SiO2 (I-43m, cubic), (111) face, outermost layer a half-occupied layer of O, subsurface Si2O, from the bulk band edges | r2SCAN meta-GGA | surface ionization energy 9.57 eV [measured: SiO2 (amorphous): surface ionisation energy 9.4 eV]
ordered Sn0.5Ge0.5Te (R-3m, rhombohedral), (10-11) face, outermost layer a half-occupied layer of Sn, subsurface Te, from the bulk band edges | HSE06 hybrid DFT | surface ionization energy 4.26 eV
delafossite CuInO2 (R-3m, rhombohedral), (11-20) face, outermost layer CuInO2, subsurface CuInO2, from the bulk band edges | HSE06 hybrid DFT | surface ionization energy 4.96 eV
Y2Si9B36C (Cm, monoclinic), (20-1) face, outermost layer a half-occupied layer of Y, subsurface Si3B3C, from the bulk band edges | r2SCAN meta-GGA | surface ionization energy 4.84 eV
I-Cu2WS4, (001) face, outermost layer 2 S, subsurface Cu2W, from the bulk band edges | r2SCAN+rVV10 | surface ionization energy 5.85 eV
Gd2(C3H2O6)3·6H2O (R32, rhombohedral), (0001) face, outermost layer 3 H, subsurface 3 H, 3 O and Gd, from the bulk band edges | HSE06 hybrid DFT | surface ionization energy 7.15 eV
ZrVF6 (Fm-3m, cubic), (100) face, outermost layer a half-occupied layer of F, subsurface ZrVF4, 2 F and ZrVF4, from the bulk band edges | r2SCAN+U | surface ionization energy 5.25 eV
Be2HgZnTe4 (P3m1), (11-20) surface, 10.4 Å film | r2SCAN meta-GGA | surface ionization energy 5.25 eV